Cu1 Rh2 Sc1 (P4/mmm) by r2SCAN+rVV10 → volume of the conventional unit cell 56.76 Å³, number of formula units Z 1
NbRu (P4/mmm) by r²SCAN → unit cell volume (2 atoms) 31.64 Å³, volume per atom 15.82 Å³
PbFCl-type NdSeF by r²SCAN → volume of the unit cell 117.1 Å³, number of formula units Z 2, volume per atom 19.51 Å³
In1 N4 Sc1 Y2 (Pmmm) by r²SCAN → conventional cell volume 107.7 Å³, number of formula units Z 1
Ta2WN3 (P-6) by TPSS → unit-cell volume 68.11 Å³, number of atoms in the cell 6, volume per atom 11.35 Å³
SrAuZn2Si (Imm2) by r²SCAN → volume of the conventional unit cell (10 atoms) 198.4 Å³, volume per atom 19.84 Å³
iron(I) chloride (FeCl) (F-43m) by r2SCAN+U+rVV10 → unit cell volume 165.6 Å³, number of atoms in the cell 8, volume per atom 20.70 Å³
tungstyl chloride (WO2Cl2) (Pmc21) by r2SCAN+D4 → conventional cell volume 237.3 Å³, number of formula units Z 2, volume per atom 23.73 Å³
BiSbBr6 (C2) by PET-MAD-S 1.6+D3(BJ) (machine-learned potential) → unit cell volume (16 atoms) 547.9 Å³
As1 Ba4 Bi1 O1 (I4mm) by HISS → volume of the conventional unit cell (14 atoms) 495.7 Å³
elpasolite Cs2NaYbF6 by r2SCAN+rVV10 → unit cell volume 697.3 Å³, number of atoms in the cell 40
Au1 H2 P1 (P4222) by r2SCAN+rVV10 → unit cell volume 246.2 Å³, number of formula units Z 4, volume per atom 15.39 Å³